First-principles data

| formula | space group | system | theory | remark | formation energy (EF = Eg/2) [eV] |
|---|---|---|---|---|---|
| magnesium monosulfide | R3m, #160 | substitutional Sc impurity at the Mg site, Wyckoff position 3a at (0, 0, 0.22), chemical potentials most favourable to the defect | r2SCAN with HSE06 band edges | further charges may be stable | 0.07 |